DFT-r2SCAN run on cubic BN finished: cell volume = 47.04 Å³, number of atoms in the cell = 8, volume per atom = 5.880 Å³
DFT-PBEsol run on AlTa (C2/m, No. 12) finished: cell volume = 133.1 Å³, number of atoms in the cell = 8, volume per atom = 16.63 Å³
DFT-HSE06 run on Rh4Ti4As3P (P-43m, No. 215) finished: cell volume (12 atoms) = 194.2 Å³, volume per atom = 16.19 Å³
DFT-r2SCAN run on Mg5Ca3Si4O16 (Pm, No. 6) finished: cell volume = 327.6 Å³, number of formula units Z = 1
PET-OMat-S+D3(BJ) (machine-learned potential) run on Zn2CdTe2Se (P3m1, No. 156) finished: cell volume (6 atoms) = 170.0 Å³
DFT-r2SCAN run on ThYN2 (P4/mmm, No. 123) finished: cell volume (Z = 1) = 64.44 Å³
DFT-r2SCAN run on Ti9MoN10 (P4/m) finished: cell volume = 190.8 Å³, number of formula units Z = 1
DFT-PBEsol run on Co3Fe3Mn2 (R-3m, No. 166) (remark: doubtful) finished: cell volume (hexagonal axes, Z = 3) = 244.2 Å³, volume per atom = 10.17 Å³
PET-OMAD-S (machine-learned potential) run on AlAgSr2 (P21/m, No. 11) finished: cell volume = 252.4 Å³, number of formula units Z = 2, volume per atom = 31.55 Å³
DFT-r2SCAN run on Sn2Ir (Fm-3m, No. 225) finished: cell volume (12 atoms) = 258.5 Å³
DFT-PBE run on OsB (P-6m2, No. 187) finished: cell volume (2 atoms) = 20.90 Å³
DFT-r2SCAN run on Ba2HIO6 (Cm, No. 8) finished: cell volume (Z = 2) = 295.4 Å³, volume per atom = 14.77 Å³